Calculations on K$_{2}$HfReO$_{6}$ (#166) with r2SCAN+rVV10 (remark: the magnetic order is undecided) yield a net moment of 1.0 μB per formula unit.